Computed values

Task: estimate the PBEsol+DMFT result for Ga₂LaNi₂Sc (P-3m1).
Answer: electronic specific-heat coefficient γ 16.944 mJ/(mol K²)

Task: estimate the DFT-r2SCAN result for B₂La₃N₄ (Immm).
Answer: energy above hull (E_hull) 0.0 meV per atom, atomisation energy per atom 6.33 eV atom⁻¹, total density of states (TDOS) at E_F 0.12 per eV per atom, γ_bare 2.43 mJ/(mol K²) and density 6.40 g/cm^3
Experiment gives B2La3N4 (Immm) a density of 6.43 g/cm³ (orthorhombic, single crystal, calculated from X-ray cell, X-ray diffraction).

Q: What does DFT-r2SCAN give for Ge₂RuY₂ (C2/m)?
A: The energy above hull (E_hull) is 1 meV per atom, the atomisation energy per atom is 5.34 eV atom⁻¹, the total density of states (TDOS) at E_F is 0.50 per eV per atom, the γ_bare is 5.85 mJ/(mol K²) and the density is 6.83 g/cm^3.

Q: What does DFT-r2SCAN give for Ta2V3Mo6 (C2/m)?
A: The energy above hull (E_hull) is 81 meV per atom, the atomisation energy per atom is 5.87 eV atom⁻¹, the total density of states (TDOS) at E_F is 0.62 per eV per atom, the γ_bare is 16.1 mJ/(mol K²), the density is 10.69 g/cm^3 and the SOC-corrected formation energy is -0.084 eV atom⁻¹.

Q: What does DFT-r2SCAN give for Cu2HgSiSe2S2 (C2)?
A: The vibrational contribution to the entropy at 50 K is 46.4 J/(mol K), the vibrational contribution to the entropy at 100 K is 111.2 J/(mol K), the vibrational contribution to the entropy at 200 K is 212.0 J/(mol K), the vibrational contribution to the entropy at 298 K is 281.6 J/(mol K), the vibrational contribution to the entropy at 600 K is 414.4 J/(mol K) and the vibrational contribution to the entropy at 1000 K is 514.4 J/(mol K).

Task: estimate the DFT-r2SCAN result for AuPt₅Zn₆ (Cmmm).
Answer: energy above hull (E_hull) 1 meV per atom, atomisation energy per atom 3.95 eV atom⁻¹, total density of states (TDOS) at E_F 0.19 per eV per atom, γ_bare 5.4 mJ/(mol K²), density 15.06 g/cm^3 and SOC-corrected formation energy -0.540 eV atom⁻¹

Q: What does r²SCAN+rVV10 give for amorphous silicon boron oxide (Si₀.₅₆B₀.₄₄O₁.₇₈) (remark: a learned potential made the glass; the cells have voids)?
A: The vibrational entropy (300 K) is 1.67 k_B per atom and the zero-point energy is 115 meV per atom.

Q: What does DFT-r2SCAN give for Al₂MgTi (P4/mmm)?
A: The energy above hull (E_hull) is 83 meV per atom, the atomisation energy per atom is 3.67 eV atom⁻¹, the total density of states (TDOS) at E_F is 0.26 per eV per atom, the γ_bare is 2.48 mJ/(mol K²) and the density is 3.12 g/cm^3.

Q: What does first-order quasi-harmonic phonons in HSE06 (with r²SCAN's k-mesh correction) give for B₄La₂Rh₄Ru (Fmmm)?
A: The coefficient of linear thermal expansion α_L at room temperature, averaged over directions (HSE06 hybrid functional) is 7.1 ×10⁻⁶ K⁻¹, the mean α_L (HSE06, 300–1000 K) is 8.0 ×10⁻⁶ K⁻¹, the thermodynamic Grüneisen parameter at room temperature calculated with the HSE06 hybrid functional is 1.67, the HSE06 thermal pressure coefficient at room temperature is 4.09 MPa/K, the HSE06 bulk modulus (Reuss average) at room temperature is 189.1 GPa and the C_p(300 K) from HSE06 is 231 J/(mol K).

Q: What does r²SCAN+U give for CrO₆ScTe (P-31c)?
A: The vibrational contribution to the entropy at 50 K is 4.5 J/(mol K), the vibrational contribution to the entropy at 100 K is 23.4 J/(mol K), the vibrational contribution to the entropy at 200 K is 79.2 J/(mol K), the vibrational contribution to the entropy at 298 K is 135.0 J/(mol K), the vibrational contribution to the entropy at 600 K is 264.6 J/(mol K) and the vibrational contribution to the entropy at 1000 K is 372.6 J/(mol K).

Task: estimate the PBEsol+DMFT result for the (101) surface of La3Cr2N6 (I4/mmm) (11.2 Å film).
Answer: electronic specific-heat coefficient γ 28.64 mJ/(mol K²)

Task: estimate the r²SCAN+DMFT at 600 K with a fixed double counting result for B₃NiTi (Cmcm).
Answer: share of the density of states projected onto magnetic ions at the poorer gap edge in dynamical mean-field theory (0 if there is no gap or a wide band sets it) 0.00 % and electronic heat capacity coefficient by DMFT 7.30 mJ/(mol K²)